{"compound": "Sb2TeS2", "space_group": "C2/m", "method": "rev-vdW-DF2", "cell volume [Å³]": 556.4, "number of formula units Z": 4}
{"compound": "ZnMoN2", "space_group": "P63mc", "method": "r2SCAN meta-GGA", "unit cell volume (Z = 2) [Å³]": 84.00, "volume per atom [Å³]": 10.50}